PbSi6C2Ge5 (R3m); N12; cell volume (hexagonal axes): 791.5 Å³; number of atoms in the cell: 42
monoclinic CoMn₂F₆ (P2/m); r2SCAN+U; cell volume: 229.3 Å³; number of atoms in the cell: 18